Zr3HfO8 in C2/c, monoclinic | GGA-PBEsol | volume of the unit cell: 529.1 Å³ | number of formula units Z: 4 | volume per atom: 11.02 Å³